Calculated properties

| Compound | Space group | System | Theory | Remark | Result | measured |
|---|---|---|---|---|---|---|
| tetragonal TiZnSb | #129 | - | r2SCAN meta-GGA | - | states at Fermi level with spin-orbit coupling 0.39 per eV per atom | - |
| hexagonal LiNdGe | #189 | electrons in the conduction band | HSE06 hybrid DFT | - | Seebeck coefficient at 900 K (doping 1e+18 per cm³) -33 μV/K; Seebeck coefficient at 900 K (doping 1e+19 per cm³) -39 μV/K; Seebeck coefficient at 900 K (doping 1e+20 per cm³) -71 μV/K; Seebeck coefficient at 900 K (doping 1e+21 per cm³) -31 μV/K | - |
| orthorhombic Hf2Ni5Ir | #55 | Mössbauer hyperfine parameters of 193Ir | r2SCAN meta-GGA | - | isomer shift against Ir metal (Ir) 1.09 mm/s | - |
| MoSn2 | P6222 | - | r2SCAN meta-GGA | - | shear modulus 76.0 GPa; Young's modulus 190 GPa; Poisson ratio 0.25; density 8.86 g/cm³; hydrostatic bulk modulus 126 GPa; universal anisotropy index 0.01 | - |
| orthorhombic WAu3 | #59 | - | HSE12 | - | volume 16.7 Å³ per atom | - |
| tetragonal Ba2Pt4AuIn3 | #115 | - | r2SCAN meta-GGA | - | volume 24.1 Å³ per atom | - |
| hexagonal Na2AuHgSbTe | #187 | - | r2SCAN+rVV10 | - | volume 27.0 Å³ per atom | - |
| hexagonal TbRhSn | #189 | - | r2SCAN meta-GGA | - | wavelength (dip in reflectance) 690 nm; reflectance (dip in reflectance) 45 % | - |
| cubic Y2Cu6B | #225 | - | vdW-DF2 | - | density of states within about 0.2 eV of the Fermi level 0.648 states/eV per atom | - |
| tetragonal sulfuryl fluoride | #92 | N dopant on an O site (NO) | the study of a defect (r2SCAN+rVV10, along one configuration coordinate) | - | defect's Huang-Rhys factor 9.2; room-temperature width of the acceptor's emission band 0.787 eV | - |
| In2Te2Se | Cc | N on Se's site | r2SCAN+rVV10 with HSE06 band edges | - | transition level above valence band (+2/+1) 0.26 eV; transition level below conduction band (+2/+1) 1.43 eV; transition level above valence band (+1/0) 0.37 eV; transition level below conduction band (+1/0) 1.32 eV; transition level above valence band (0/-1) 0.64 eV; transition level below conduction band (0/-1) 1.04 eV | - |
| rhombohedral In4Ga3P5As2 | #160 | using the In4Ga3P5Sb2 cell parameters | r2SCAN meta-GGA | - | density of states within about 0.4 eV of the Fermi level 0.412 states/eV per atom | - |
| orthorhombic Mg3MnO4 | #47 | 600 K | r2SCAN+U | - | frequency below which heat is carried in 100 nm grains (50%) 151 cm-1; frequency below which heat is carried in 100 nm grains (90%) 389 cm-1 | - |
| orthorhombic ordered Na2AuSb0.5P0.5 | #38 | - | r2SCAN+SOC | - | r2SCAN gap with the coupling 0.40 eV | - |
| Pt2FeAl | Pmmn | - | r2SCAN meta-GGA | - | sizes of spin moments (with spin-orbit coupling, Fe) 3.27 μB | - |
| orthorhombic Am3CmV4O16 | #21 | - | r2SCAN meta-GGA | - | net moment 1 μB per formula unit; magnetisation 0.034 T | - |
| SrRuIrGe2 | I-4m2 | - | r2SCAN meta-GGA | metallic, and in good metals electrons carry most of the heat | bulk over shear modulus 1.49; longitudinal sound speed 4.51 km/s; transverse sound speed 2.68 km/s; mean sound speed 2.97 km/s; Debye temperature 331 K; minimum lattice thermal conductivity 0.77 W/(m K) | - |
| Ta3FeRu4 | Pmmm | - | r2SCAN meta-GGA | - | resistivity times mean free path along worst axis 47.4 ×10⁻¹⁶ Ω m² | - |
| tetragonal Ag6SiO4(SO4) | #141 | valence-band holes | HSE06+SOC | - | Seebeck coefficient at 300 K (doping 1e+18 per cm³) 518 μV/K; Seebeck coefficient at 300 K (doping 1e+19 per cm³) 321 μV/K; Seebeck coefficient at 300 K (doping 1e+20 per cm³) 143 μV/K | - |
| orthorhombic zinc telluride | #59 | - | r2SCAN+rVV10 shifted to the HSE06 gap | - | refractive index at long wavelengths 2.72; electronic permittivity 7.40; refractive index at 589 nm 3.04; birefringence at long wavelengths 0.133; birefringence at 589 nm 0.201; onset of direct absorption at 1 per μm 2.48 eV | ZnTe (F-43m): electronic permittivity 7.28 (300 K); ZnTe (cubic, point group -43m, F-43m): refractive index 3.01 (single crystal, at 616 nm) |
| tetragonal FeRh2In | #123 | - | HSE06 hybrid DFT | without LO-TO splitting | highest zone-center phonon frequency 259 cm⁻¹ | - |
| rhombohedral SrMg2Cu2Ge2 | #166 | - | r2SCAN meta-GGA | - | calculated band gap 0.00 eV | - |
| orthorhombic Cu3SbSe3 | #62 | - | r2SCAN shifted to the HSE06 gap | - | calculated onset above band gap 0.47 eV; onset of direct absorption at 10 per μm 2.11 eV; direct absorption at 589 nm 9.8 per μm; efficiency of an ideal solar cell 0.5 μm thick by direct absorption 19.1 % | - |
| orthorhombic SrSnS3 | #62 | - | r2SCAN+SOC | The undoped crystal's own electrons and holes change the coefficient by 10 μV/K or more up to 10¹⁸ per cm³ at 900 K, and the second set's often at heavier doping and lower temperature too. Those values hang on the gap, and on giving electrons and holes the same relaxation time. r2SCAN usually makes a gap too narrow. HSE06 gives these bands a gap of 1.61 eV | undoped conductivity over relaxation time (600 K) 0.00024 ×10¹⁸ per Ω m s; undoped conductivity over relaxation time (900 K) 0.015 ×10¹⁸ per Ω m s | - |
| In4Se3S | P63mc | at 600 K | r2SCAN+rVV10 | - | median speed (heat carriers along the worst direction) 1.2 km/s; median lifetime (heat carriers along the worst direction) 39 ps | - |
| (103)-oriented tetragonal LaScSb surface | #139 | a half-occupied layer of Sc termination above Sb | r2SCAN+rVV10 | - | tensile surface stress averaged over directions 0.9 N/m | - |
| triclinic Ba3Nb2O2(PO4)4 | #2 | O self-interstitial (O(i)) | HSE06 hybrid DFT | - | transition level above valence band (+3/+2) 0.43 eV; transition level below conduction band (+3/+2) 4.46 eV; transition level above valence band (+2/+1) 0.46 eV; transition level below conduction band (+2/+1) 4.43 eV; transition level above valence band (+1/0) 1.27 eV; transition level below conduction band (+1/0) 3.63 eV | - |
| orthorhombic BaSn5Te7 | #63 | - | r2SCAN+rVV10 | - | field gradient Vzz (Ba) 6.61 ×10²¹ V/m²; field gradient's asymmetry (Ba) 0.22; quadrupole coupling size (Ba) 37.7 MHz; highest NQR line (Ba) 19.0 MHz | - |
| Sc3Sb2Te | P63/mmc | - | MACE-MPA-0 (machine-learned potential) | - | formation energy -1.05 eV per atom | - |
| TiNBr on In2Se3-oct | - | - | r2SCAN+rVV10 with HSE06 band edges | this method failed a lab check: barrier for holes | hole barrier from the lower sheet into the upper 0.0393 eV | - |
| hexagonal Sr2Sn3Bi3 | #189 | - | r2SCAN+rVV10 | - | permittivity at 633 nm (ε1) 16; permittivity at 633 nm (ε2) 26 | - |
| monoclinic Sc6P3Se2S | #12 | - | r2SCAN meta-GGA | - | bulk modulus 96 GPa | - |